Computed values

tetragonal Ag1 Cu2 In1 S4 (space group I-42m) was studied in PET-OMat-S (machine-learned potential) (remark: without LO-TO splitting), where its top optical phonon equals 307 cm⁻¹. tetragonal Ca2 F1 In1 O3 (space group P4/nmm) was studied in HSE06 (remark: without LO-TO splitting), where its top optical phonon equals 703 cm⁻¹.